Calculated properties

| Crystal | Symmetry | System | Functional | Result |
|---|---|---|---|---|
| tetragonal yttrium chromium oxide (Y$_2$Cr$_2$O$_7$) | I4$_1$/a, no. 88 | - | r2SCAN + spin-orbit coupling | orbital magnetic moment of chromium with spins along c -0.031 Bohr magnetons |
| B11 TiAu | - | (101)-oriented surface, outermost layer Ti, subsurface Au | DFT (r2SCAN) | out-of-plane displacement of outer titanium atoms (positive away from the slab centre) -0.32 Å |
| monoclinic K$_6$Si$_2$O$_7$ | P2$_1$/c, no. 14 | - | DFT (r2SCAN) | rms vibrational amplitude of K in the a direction at 298 K 0.123 Å; root mean square displacement (RMSD) of K along the crystallographic b axis at 298 K 0.122 Å; square root of the c-axis mean-square displacement (MSD) of K at 298 K 0.131 Å; rms vibrational amplitude of Si in the a direction at 298 K 0.092 Å; root mean square displacement (RMSD) of Si along the crystallographic b axis at 298 K 0.083 Å; square root of the c-axis mean-square displacement (MSD) of Si at 298 K 0.090 Å |
| BaScSe3 | C2/m | - | hybrid DFT (HSE06) | calculated electronic band gap 2.27 eV |
| GeSi2H | P-3m1 | - | r2SCAN+rVV10 | mean atomic volume 18.5 Å³ per atom |
| orthorhombic Nb-Rh-Ga compound Nb$_5$Rh$_6$Ga | Immm, no. 71 | - | DFT (r2SCAN) | bulk resistivity times mean free path along the axis where the product is largest 39.4 ×10⁻¹⁶ Ω m² |
| cubic zirconium niobium nitride (Zr$_5$Nb$_3$N$_8$) | Im$\bar{3}$m, no. 229 | - | DFT (r2SCAN) | net magnetic moment μ 0.00 μB/atom |
| P21/c La2Si2O7(011) on Pnma YScO3(100) | - | - | r2SCAN+rVV10 | interfacial work of separation 1.08 J/m^2; shortest interfacial contact distance 2.18 Å; potential step due to the interface dipole -2.01 eV |
| orthorhombic zirconium rhodium silicide (Zr$_3$Rh$_2$Si$_3$) | Cmcm, no. 63 | - | DFT (r2SCAN) | number of electrons in occupied 4d states per Zr atom 3.1; DOS-weighted average of E − E$_F$ over occupied Zr 4d states -2.15 eV; number of electrons in occupied 4d states per Rh atom 8.3; DOS-weighted average of E − E$_F$ over occupied Rh 4d states -3.23 eV; number of electrons in occupied 3p states per Si atom 2.9; DOS-weighted average of E − E$_F$ over occupied Si 3p states -3.49 eV |
| CsCoO2 | Fdd2 | - | r2SCAN+U | mean atomic volume 17.9 Å³ per atom |
| Ga<sub>2</sub>As<sub>2</sub>STe<sub>5</sub> | R3m | - | BEEF-vdW | formation energy per atom -0.09 eV atom⁻¹ |
| orthorhombic lutetium platinum silicide (LuPt$_2$Si) | Pnma, no. 62 | - | DFT (r2SCAN) | number of electrons in occupied 5d states per Lu atom 2.2; DOS-weighted average of E − E$_F$ over occupied Lu 5d states -3.48 eV; number of electrons in occupied 4f states per Lu atom 14; DOS-weighted average of E − E$_F$ over occupied Lu 4f states -4.92 eV; number of electrons in occupied 5d states per Pt atom 9.0; DOS-weighted average of E − E$_F$ over occupied Pt 5d states -4.02 eV |
| half-Heusler TiCoSb | - | Ti vacancy defect, in the growth that favours it most | r2SCAN with HSE06 band edges | defect formation energy with E$_F$ halfway between the VBM and CBM 1.71 eV |
| MoIr3Pt2 | C2/m | on the lattice of MoIr3Co2 | DFT (r2SCAN) | density of states within about 0.2 eV of the Fermi energy 0.699 states/eV per atom |
| K3PoF | Pm-3m | - | hybrid DFT (HSE06) | calculated electronic band gap 2.74 eV |
| rhombohedral Ca-Pd-Au compound Ca$_3$Pd$_7$Au$_2$ | R$\bar{3}$m, no. 166 | - | DFT (r2SCAN) | C$_{abs}$/V of a small sphere in water (400–700 nm) 20 μm²/μm³; C$_{abs}$/V of a small sphere in water (700–1350 nm) 4.2 μm²/μm³ |